[r2SCAN + spin-orbit coupling] cubic K4BaU3O12 (Im-3m, #229), holes: Seebeck coefficient at 900 K (doping 1e+18 per cm³) = 717 μV/K, Seebeck coefficient at 900 K (doping 1e+19 per cm³) = 519 μV/K, Seebeck coefficient at 900 K (doping 1e+20 per cm³) = 322 μV/K, Seebeck coefficient at 900 K (doping 1e+21 per cm³) = 133 μV/K